DFT results

r2SCAN+rVV10 gives La$_{5}$Bi$_{2}$Sb$_{2}$ (Cmce) a magnetic moment of 0.22 μB per atom.